Formula & Symmetry & Case & Functional & Result \\
\hline
RbAcPd6O8 & Pm-3 & - & DFT (r2SCAN) & reflectance (λ = 450 nm) 37 %; reflectance (λ = 550 nm) 33 %; reflectance (λ = 633 nm) 33 %; reflectance (λ = 650 nm) 37 % \\
Cs$_{2}$KFe(CN)$_{6}$ & P2$_{1}$/c & - & DFT (r2SCAN) & m$_{h}$* along b 40 m₀; hole effective mass m$_{h}$* at 14° from the (100) normal 49 m₀ \\
β-LiRhO$_{2}$ & - & - & DFT (r2SCAN) & shear modulus μ 51.2 GPa; modulus of elasticity in tension 136 GPa; Poisson coefficient 0.33; volumetric mass density 6.18 g/cm3; bulk modulus 133 GPa; universal elastic anisotropy index 0.80 \\
Bi2Cu2O2SeS & P4mm & electrons & HSE06 with spin–orbit coupling & peak thermoelectric power factor per relaxation time at 300 K for a thermopower magnitude of 100 μV/K or more 3.3 ×10¹⁰ W/(m K² s); peak thermoelectric power factor per relaxation time at 600 K for a thermopower magnitude of 100 μV/K or more 14 ×10¹⁰ W/(m K² s); peak thermoelectric power factor per relaxation time at 900 K for a thermopower magnitude of 100 μV/K or more 46 ×10¹⁰ W/(m K² s) \\